crystal; symmetry; theory; result
Os4ThAs12; Im-3; HSE06; "computed least direct gap 1.13 eV; computed band gap with spin-orbit coupling 0.64 eV; computed least direct gap with spin-orbit coupling 0.87 eV"
Co(VO)2(PO4)2·4H2O; P-1; r2SCAN+U; "rms displacement at 298 K (O, a) 0.115 Å; rms displacement at 298 K (O, b) 0.116 Å; rms displacement at 298 K (O, c) 0.109 Å"
NbInF5; Imma; HSE06; computed least direct gap 2.39 eV
CuAuAl2; Pmm2; r2SCAN; "colour CIELAB (L*) 87; colour CIELAB (a*) 0.00; colour CIELAB (b*) 2; colour CIELAB (C*) 2"